Calculations on trigonal intermetallic Li5Cu2Al2 (P-3m1, #164) with r²SCAN yield a density of 2.79 g/cm³, an energy above competing phases of 24 meV/atom, a cohesive energy of 2.67 eV/atom and a states at Fermi level of 0.32 per eV per atom.
With r2SCAN+rVV10, we obtain for orthorhombic RbCu2TaSe4 (rubidium copper tantalum selenide) (Ama2, #40) a density of 5.66 g/cm³, an energy above competing phases of -11 meV/atom and a cohesive energy of 4.39 eV/atom.
Calculations on rhombohedral MgHfBr6 (magnesium hafnium bromide) (R3, #146) with r2SCAN+U yield a density of 4.46 g/cm³ and an energy above competing phases of -12 meV/atom.
With r²SCAN, we obtain for monoclinic Cs4WS5 (cesium tungsten sulfide) (P2_1/m, #11) a density of 3.49 g/cm³, an energy above competing phases of 46 meV/atom and a cohesive energy of 3.72 eV/atom.